DFT results

CdCaSiO4 [Pnma] was studied in r²SCAN, where its conduction-band effective mass along c equals 0.41 mₑ, its electron effective mass m_e* along the b direction equals 0.43 mₑ and its m_e*[100] equals 0.52 mₑ. Within r2SCAN+rVV10, MgSr2Cl6 [P2_1/c] is found to have an electron effective mass m_e* along the b direction of 0.38 mₑ, an electron effective mass in a direction tilted 16 degrees from the a axis of 0.40 mₑ and a m_e* (16° from c*) of 0.41 mₑ.